Calculated properties

Crystal, Space group, Functional, Remark, Net magnetic moment [μB/formula unit]
geikielite (MgO₃Ti), -, optB86b-vdW, -, 0.00
La₂Mn₂O₃S₂, #139, WC, not the ground state, 9.68